- orthorhombic CaY₂Ge₄O₁₂ (space group Cmme, no. 67): r2SCAN meta-GGA energy above hull 14 meV/atom, cohesive energy 5.75 eV/atom, density 4.57 g/cm³
- tetragonal HfTe (space group P4/nmm, no. 129): r²SCAN+D3(BJ) density of states within about 0.2 eV of the Fermi level 0.551 states/eV per atom, mean Fermi velocity 3.357 10⁵ m/s
- triclinic Y₄Zr₃O₁₂ (space group P-1, no. 2): diffusion Monte Carlo on cohesion (with LDA's fixed nodes) cohesive energy by diffusion Monte Carlo 7.52 eV per atom
- triclinic Fe₂Rh₅Ir₅ (space group P-1, no. 2): r2SCAN meta-GGA calculated band gap 0.00 eV
- orthorhombic Cs₂BeGeSe₄ (space group Fddd, no. 70): r²SCAN with spin–orbit coupling valence spin splitting 0.00 meV, valence spin splitting coefficient α 0.00 eV Å, conduction spin splitting 0.00 meV, conduction spin splitting coefficient α 0.00 eV Å
- CoRh4Zn2Ge (space group P4/mmm): r2SCAN meta-GGA states at the Fermi level 0.25 per eV per atom
- Sr2LaRhO6 (space group P21/c): r2SCAN meta-GGA electrons per atom (filled shells, O 2p) 4.9, band centre from the Fermi level (filled shells, O 2p) -2.66 eV
- monoclinic RbPbVBr₆ (space group C2, no. 5): r²SCAN with spin–orbit coupling spin magnetisation 0.07 T
- C54 TiSi₂: PET-OMATPES (a learned potential that was trained on r²SCAN), at its own relaxed structure and not DFT's energy of formation -0.51 eV/atom; vs expt.: formation enthalpy -42.9 kcal/mol, or -0.62 eV/atom (orthorhombic)
- orthorhombic Ba₄NiBiO₈ (space group Cmmm, no. 65), uniaxial strain ∥ [001]: +3%: DFT (PBEsol) calculated band gap 0.00 eV
- HgGeS (space group P21/m): r²SCAN+rVV10 calculated band gap 0.48 eV
- Cs2Li2CeS4 (space group C2/m): r²SCAN+rVV10 field gradient Vzz (Cs) -7.58 ×10²¹ V/m², field gradient's asymmetry (Cs) 0.02, quadrupole coupling size (Cs) 0.629 MHz, highest NQR line (Cs) 0.135 MHz, field gradient Vzz (Li) -0.06 ×10²¹ V/m², field gradient's asymmetry (Li) 0.97
- MgPbMo2O8 (space group I-4): MACE-MPA-0 (machine-learned potential) (remark: without LO-TO splitting) top optical phonon 846 cm-1
- L12 HfIr₃: HSE06 hybrid DFT lowest optical phonon at the zone centre (negative if imaginary) 140.7 cm⁻¹
- hexagonal RhSn (space group P6₃/mmc, no. 194): r2SCAN meta-GGA reflectance (450 nm) 50 %, reflectance (550 nm) 58 %, reflectance (633 nm) 62 %, reflectance (650 nm) 63 %
- orthorhombic TiCuAu₄ (space group Pmmm, no. 47): r2SCAN meta-GGA volume 16.4 Å³/atom
- monoclinic YNiRuIrPdZn (space group Cm, no. 8): r2SCAN meta-GGA energy of formation -0.46 eV/atom
- monoclinic Cu₂ZnSiSe₂S₂ (space group C2, no. 5): r2SCAN meta-GGA density 4.73 g/cm³, energy above competing phases 10 meV/atom, cohesive energy 3.68 eV/atom
- monoclinic YIrO₄ (space group P2₁/c, no. 14): r2SCAN meta-GGA calculated least direct gap 0.49 eV
- monoclinic Ca₂Bi₂O₄IBr (space group Pm, no. 6): DFT (PBEsol) density 6.296 g/cm³, mean distance to the nearest neighbour 2.486 Å, mean distance from I to its 22 nearest neighbours 3.764 Å, mean distance from Br to its 22 nearest neighbours 3.764 Å
- La7Ir2Te2 (space group Imm2): r2SCAN meta-GGA nearest neighbours (La–Ir) 2.95 Å, nearest neighbours (La–Te) 3.31 Å
- triclinic C₁₄H₈CuN₆O₂ (space group P-1, no. 2): r²SCAN+rVV10 shifted to the HSE06 gap refractive index at long wavelengths 1.96, electronic permittivity 3.83, refractive index at 589 nm 2.06, birefringence at long wavelengths 0.667, birefringence at 589 nm 0.807, onset of direct absorption at 1 per μm 3.37 eV
- NaO3 (space group Imm2): r2SCAN meta-GGA net moment 0.00 μB/atom
- cubic Li₂S(110) with a pyrochlore Lu₂Sn₂O₇(110) overlayer: r²SCAN+rVV10 with HSE06 band edges valence offset (film less substrate) -1.15 eV, conduction offset (film less substrate) -1.02 eV
- Cd3Hg3Se2Te4 (space group Cm), +2.4% uniaxial strain along [010], other dimensions held: DFT (PBEsol) energy relative to the unstrained cell 3.583 meV/atom, uniaxial stress, positive in tension 1.444 GPa
- trigonal Zn₂Al₃(10-10) surface (space group P-3m1, no. 164), slab thickness = 9.7 Å: DFT-LDA work function 4.29 eV
- monoclinic Cu₂ZnGeSTe₃ (space group Cm, no. 8), +1.2% biaxial strain parallel to (001): r2SCAN meta-GGA density of states within about 0.2 eV of the Fermi level 0.039 states/eV per atom, energy relative to the unstrained cell 1.557 meV/atom, mean in-plane stress, positive in tension 0.867 GPa
- HfIrGa5 (space group P4/mmm), interstitial H: r2SCAN meta-GGA binding energy of one added H atom -0.74 eV, volume that one added H atom takes up 3.8 Å³, change of the cell's net moment with one H atom added 0.00 μB
- reppiaite (Mn₅V₂O₈(OH)₄): r²SCAN+U energy of formation -1.96 eV/atom
- Sr2P2O7 (space group C2/m): HSE06 hybrid DFT lattice constant a 7.165 Å, lattice constant b 9.626 Å, lattice constant c 4.792 Å, density 3.561 g/cm³, mean distance to the nearest neighbour 1.701 Å, β of the conventional cell 99.78 °; vs expt.: Sr2P2O7 (α, Pna21): density 3.65 g/cm³ (X-ray)
- orthorhombic HfCrMn (space group Imma, no. 74): r2SCAN meta-GGA plasma frequency 3.37 eV, rms Fermi velocity 2.91 ×10⁵ m/s, resistivity times mean free path 13.2 ×10⁻¹⁶ Ω m², lowest plasma frequency 3.01 eV, highest plasma frequency 3.85 eV, resistivity times mean free path along best axis 10.2 ×10⁻¹⁶ Ω m²
- hexagonal WAl₅ (space group P6₃22, no. 182), Al 2p XPS peak, reference: aluminium, in space group 225: r2SCAN meta-GGA binding energy from the Fermi level 72.59 eV, binding energy shift -0.11 eV, initial state part of the shift -0.37 eV, screening part of the shift 0.26 eV